Q: What does r2SCAN+rVV10 give for As2S3O12 in P21/c?
A: The nearest neighbours (S–O) is 1.42 Å and the nearest neighbours (As–O) is 1.82 Å.